First-principles data

formula; symmetry; case; theory; result
C12H24Cl4CuN6O8S2; #2; -; r²SCAN+rVV10; "effective electron mass at 9° to the [110] direction 4.0 m_e; effective electron mass at 9° to the [1−10] direction 28 m_e"
O2BrF; #9; -; r²SCAN+D3(BJ); theoretical VBM–CBM gap 3.03 eV
Y4GaZrS4; #87; (110) slab; PBEsol; E_vac − E_F 2.48 eV
Ti2Pt2Ag; #127; -; r2SCAN; "absorptive part of the interband relative permittivity at 3 eV 13; absorptive part of the interband relative permittivity at 5 eV 14"